crystal & space group & case & theory & E$_{ZPL}$ (electron capture, initial charge -1) [eV] & Franck-Condon shift d$_{FC}$ for capture of an electron by a center of charge -1 [eV] & average phonon energy for electron capture in charge state -1 [meV] & lower bound to the Huang-Rhys S factor for electron capture at a centre in charge state -1 & classical NMP barrier (e⁻ capture, initial charge state -1) [eV] & luminescence band maximum for radiative capture of an electron by the defect with charge -1 [eV] \\
\hline
Mg$_{2}$ZnO$_{3}$ & Cmc2$_{1}$ & missing Mg atom ($\mathrm{V_{Mg}}$) & r2SCAN with HSE06 band edges & 1.58 & 0.80 & 58 & 13.7 & 0.19 & 0.77 \\